First-principles data

Fe3Cr2P6TeO24 [R3]
functional: r2SCAN+U
energy above the convex hull: 87 meV/atom
mass per unit volume: 3.78 g/cm^3
E_form (SOC): -2.145 eV/atom

Mg3NF3 [Pm-3m, No. 221]
functional: r²SCAN
energy above the convex hull: 0.0 meV/atom
atomization energy per atom: 4.61 eV/atom
mass per unit volume: 3.21 g/cm^3
observed: density 3.18 g/cm³ (cubic, X-ray density, powder X-ray diffraction)

NaAgBr4 [P21/c]
functional: r2SCAN+rVV10
energy above the convex hull: 42 meV/atom
atomization energy per atom: 2.42 eV/atom
mass per unit volume: 4.44 g/cm^3

RbSb2Cl7 [P-1]
functional: r2SCAN+rVV10
energy above the convex hull: 0.0 meV/atom
atomization energy per atom: 2.93 eV/atom
mass per unit volume: 3.24 g/cm^3
E_form (SOC): -1.360 eV/atom

NaBaIF2 [P4mm]
functional: r2SCAN+rVV10
energy above the convex hull: 69 meV/atom
atomization energy per atom: 4.38 eV/atom
mass per unit volume: 4.00 g/cm^3
E_form (SOC): -3.060 eV/atom

ZnTe [R-3m, No. 166]
functional: r2SCAN+rVV10
energy above the convex hull: 105 meV/atom
atomization energy per atom: 2.52 eV/atom
mass per unit volume: 5.74 g/cm^3
E_form (SOC): -0.420 eV/atom
observed: ZnTe (F-43m): cohesive energy 2.4 eV per atom; ZnTe (zincblende (B3), F-43m): formation enthalpy -120 kJ/mol (298 K); ZnTe (zincblende, F-43m): density 5.72 g/cm³ (300 K)

K2PdSe2 [Immm, No. 71]
functional: r2SCAN+rVV10
energy above the convex hull: 0.0 meV/atom
atomization energy per atom: 3.39 eV/atom
mass per unit volume: 4.30 g/cm^3

NiPd5 [R32, No. 155]
functional: r²SCAN
energy above the convex hull: 58 meV/atom
atomization energy per atom: 4.15 eV/atom
mass per unit volume: 11.31 g/cm^3

RbMnPuCl6 [P-31c, No. 163]
functional: r2SCAN+U+rVV10
energy above the convex hull: 53 meV/atom
mass per unit volume: 3.50 g/cm^3
E_form (SOC): -2.090 eV/atom

Tb3Ga2 [I4/mcm]
functional: r²SCAN
energy above the convex hull: 0.0 meV/atom
mass per unit volume: 8.11 g/cm^3

Ba2NpO2(PO4)2 [C2/m, No. 12]
functional: r²SCAN
energy above the convex hull: 0.0 meV/atom
atomization energy per atom: 5.95 eV/atom
mass per unit volume: 5.20 g/cm^3
E_form (SOC): -3.049 eV/atom

C23H27N3O3S [P1, No. 1]
functional: r2SCAN+rVV10
energy above the convex hull: 168 meV/atom
atomization energy per atom: 4.83 eV/atom
mass per unit volume: 1.39 g/cm^3

RbTlHfBr6 [P-31c, No. 163]
functional: r2SCAN+rVV10
energy above the convex hull: 76 meV/atom
atomization energy per atom: 3.62 eV/atom
mass per unit volume: 4.64 g/cm^3
E_form (SOC): -1.514 eV/atom

CoSc2TiO6 [R3, No. 146]
functional: r2SCAN+U
energy above the convex hull: 22 meV/atom
mass per unit volume: 4.41 g/cm^3

CsLaMgTe3 [Cmcm, No. 63]
functional: r2SCAN+rVV10
energy above the convex hull: 8 meV/atom
atomization energy per atom: 3.91 eV/atom
mass per unit volume: 4.73 g/cm^3
E_form (SOC): -1.514 eV/atom

C12H11Cl2MnN5O [Cc]
functional: r2SCAN+rVV10
energy above the convex hull: 251 meV/atom
atomization energy per atom: 4.92 eV/atom
mass per unit volume: 1.76 g/cm^3